Simulation summary

crystal	symmetry	theory	remark	E_vac − E_VBM (G0W0, lowest-energy surface) [eV]	E_vac − E_CBM (G0W0, most stable face) [eV]
rhombohedral Mg2HfO4(0001) surface	R-3m	band alignment in G0W0 (on r²SCAN's bands)	from the mean of two faces 1.9 eV apart	7.95	1.46